glassy GaSiS (atomic ratio Ga:Si:S = 13:16:71) / r²SCAN+D3 (remark: a learned potential made the glass) / formation energy: -0.481 eV/atom